Computed values

AgBi2ScS5 (Cmc21); DFT-HSE06; theoretical band gap 1.6 eV
ErPtAs (P63/mmc); DFT-r2SCAN; principal EFG component Vzz at the As site -9.17 ×10²¹ V/m²; As quadrupolar asymmetry parameter ηQ 0.00; As quadrupolar coupling constant CQ (absolute value) 69.0 MHz; maximum arsenic nuclear quadrupole resonance (NQR) frequency 34.5 MHz
BaCu2SiS4 (I222), electron carriers; HSE06+SOC; thermoelectric power at 600 K and a carrier density of 1e+18 cm⁻³ -484 uV/K; thermoelectric power at 600 K and a carrier density of 1e+19 cm⁻³ -290 uV/K; thermoelectric power at 600 K and a carrier density of 1e+20 cm⁻³ -124 uV/K; thermoelectric power at 600 K and a carrier density of 1e+21 cm⁻³ -55 uV/K
Ni6Cu5Si (Cmmm); DFT-r2SCAN; average QTAIM charge of Ni -0.12 e; average QTAIM charge of Cu 0.04 e; average QTAIM charge of Si 0.52 e
CsIrF6 (R-3); DFT-r2SCAN; ΔEf -2.2 eV atom⁻¹
CoBe2B (Pnma); DFT-r2SCAN; bulk modulus B0 207 GPa
C14H14NiO16 (P-1); DFT-HSE06; net magnetic moment μ 0.0 μB/atom
Na2Ti2As2O (I4/mmm); rev-vdW-DF2; ΔEf -1.3 eV atom⁻¹